{"formula": "tetragonal tungsten disilicide (001) on an orthorhombic InGaN2(010) [wurtzite (10-10)] substrate", "xc": "r2SCAN+rVV10", "remark": "this method failed a lab check: work of separation", "W_sep [J m-2]": 2.82}
{"formula": "P-3m1 Pr2O2S(01-11) on Fd-3m Ge(100), fit 2", "xc": "r2SCAN+rVV10", "W_sep [J m-2]": 0.867, "smallest cross-interface atomic separation [Å]": 2.05, "interface dipole [eV]": -1.89}
{"formula": "cubic lead selenide (110) on a monoclinic arsenic triselenide (010) substrate", "xc": "r2SCAN+rVV10", "W_sep [J m-2]": 0.39, "smallest cross-interface atomic separation [Å]": 3.37, "interface dipole [eV]": 0.18}
{"formula": "cubic lead selenide (110) on a cubic indium arsenide (110) substrate", "xc": "r2SCAN+rVV10", "W_sep [J m-2]": 0.92, "smallest cross-interface atomic separation [Å]": 2.71, "interface dipole [eV]": -0.33}
{"formula": "Zn(0001) on HfSi(210) (FeB structure)", "xc": "r2SCAN+rVV10", "W_sep [J m-2]": 1.67, "min(W_sep, 2γ_metal) [J m-2]": 1.15, "wetting angle [degrees]": 0, "interfacial spacing d [Å]": 1.98}
{"formula": "cubic Co2FeAl(110) on a cubic rhodium silicide (110) substrate, fit 3", "xc": "r2SCAN+rVV10", "W_sep [J m-2]": 3.67, "smallest cross-interface atomic separation [Å]": 2.14, "ΔΦ (Co2FeAl relative to RhSi) [eV]": -0.234}
{"formula": "tetragonal calcium tungstate (001) on a hexagonal YCuO2(10-10) substrate", "xc": "r2SCAN+rVV10", "W_sep [J m-2]": 0.88, "smallest cross-interface atomic separation [Å]": 2.28, "interface dipole [eV]": 0.28}
{"formula": "cubic lithium hydride (100) on a cubic indium antimonide (100) substrate", "xc": "r2SCAN+rVV10", "W_sep [J m-2]": 0.370, "smallest cross-interface atomic separation [Å]": 2.05, "interface dipole [eV]": -1.02}
{"formula": "monoclinic Al2Ge2O7(110) on a cubic cesium lead bromide (110) substrate", "xc": "r2SCAN+rVV10", "W_sep [J m-2]": 0.681, "smallest cross-interface atomic separation [Å]": 2.23, "interface dipole [eV]": -0.321}
{"formula": "orthorhombic Cs2Se3(110) on a trigonal AgScSe2(0001) substrate", "xc": "r2SCAN+rVV10", "W_sep [J m-2]": 0.765, "smallest cross-interface atomic separation [Å]": 2.61, "interface dipole [eV]": -0.923}
{"formula": "I41/amd YSi2(001) on Fm-3m ScN(100)", "xc": "r2SCAN+rVV10", "remark": "this method failed a lab check: work of separation", "W_sep [J m-2]": 1.34}
{"formula": "hexagonal V2GaC(0001) on a rhombohedral indium monoselenide (0001) substrate", "xc": "r2SCAN+rVV10", "remark": "this method failed a lab check: work of separation", "W_sep [J m-2]": 2.21}
{"formula": "orthorhombic Rb2P3(011) on a tetragonal Bi2OS2(001) substrate", "xc": "r2SCAN+rVV10", "W_sep [J m-2]": 0.35, "smallest cross-interface atomic separation [Å]": 3.14}
{"formula": "cubic ruthenium diselenide (100) on a tetragonal rubidium azide (112) substrate", "xc": "r2SCAN+rVV10", "W_sep [J m-2]": 0.51, "smallest cross-interface atomic separation [Å]": 2.14, "interface dipole [eV]": 2.10}
{"formula": "Sb(0001) on TiO2(001) (anatase structure)", "xc": "r2SCAN+rVV10", "remark": "this method failed a lab check: a work of adhesion's change between two substrates", "W_sep [J m-2]": 0.340, "min(W_sep, 2γ_metal) [J m-2]": 0.338, "wetting angle [degrees]": 82.8}
{"formula": "cubic potassium fluoride (100) on a silicon carbide (110) [F-43m] substrate", "xc": "r2SCAN+rVV10", "W_sep [J m-2]": 0.817, "smallest cross-interface atomic separation [Å]": 1.69, "interface dipole [eV]": -3.14}
{"formula": "hexagonal Nb3Te4(10-10) on a cubic tantalum(110) substrate", "xc": "r2SCAN+rVV10", "W_sep [J m-2]": 2.28, "smallest cross-interface atomic separation [Å]": 2.63, "ΔΦ (Nb3Te4 relative to Ta) [eV]": 0.12}
{"formula": "tetragonal yttrium disilicide (001) on a hexagonal molybdenum diselenide (0001) substrate", "xc": "r2SCAN+rVV10", "remark": "this method failed a lab check: work of separation", "W_sep [J m-2]": 0.35}
{"formula": "tetragonal rubidium azide (100) on a tetragonal tin dioxide (100) substrate, fit 2", "xc": "r2SCAN+rVV10", "W_sep [J m-2]": 0.638, "smallest cross-interface atomic separation [Å]": 2.23, "interface dipole [eV]": -1.81}
{"formula": "cubic FeNi3(111) on an orthorhombic disilicon dinitride oxide (010) substrate", "xc": "r2SCAN+rVV10", "remark": "this method failed a lab check: work of separation", "W_sep [J m-2]": 2.36}
{"formula": "hexagonal palladium monotelluride (10-10) on a cubic copper(110) substrate", "xc": "r2SCAN+rVV10", "W_sep [J m-2]": 1.78, "smallest cross-interface atomic separation [Å]": 2.44, "ΔΦ (PdTe relative to Cu) [eV]": 0.434}
{"formula": "Fm-3m LaH2(111) on Fm-3m BaSe(100)", "xc": "r2SCAN+rVV10", "remark": "this method failed a lab check: work of separation", "W_sep [J m-2]": 0.59}
{"formula": "Pnnm CaCl2(010) on F-43m ZrCoBi(100)", "xc": "r2SCAN+rVV10", "W_sep [J m-2]": 0.65, "smallest cross-interface atomic separation [Å]": 2.28, "interface dipole [eV]": 0.70}
{"formula": "tetragonal Ta2Se(001) on a tetragonal Rb2CaH4(001) substrate", "xc": "r2SCAN+rVV10", "remark": "this method failed a lab check: work of separation", "W_sep [J m-2]": 0.27}